Simulation summary

compound & symmetry & method & DOS at the Fermi level [per eV per atom] \\
\hline
CaY3Ag4 & P4/mmm & DFT-r2SCAN & 0.60 \\
Zn$_{5}$Pd$_{2}$Rh & No. 139 & DFT-r2SCAN & 0.23 \\
Zn$_{2}$Co$_{4}$Mn & No. 65 & DFT-r2SCAN & 0.69 \\
In$_{2}$AgLa$_{6}$ & No. 189 & DFT-r2SCAN & 1.02 \\
OsY$_{2}$Ba$_{3}$O$_{9}$ & No. 164 & DFT-r2SCAN & 0.38 \\
VCr$_{2}$Te$_{6}$ & No. 12 & r2SCAN+rVV10 & 0.37 \\
RhY$_{4}$Sb & No. 11 & DFT-r2SCAN & 0.80 \\
La$_{4}$GeAsN & No. 63 & r2SCAN+rVV10 & 0.53 \\